DFT results

Task: estimate the GGA-PBEsol result for monoclinic Ti2CoIn in C2/m.
Answer: cell volume 260.9 Å³ and number of atoms in the cell 16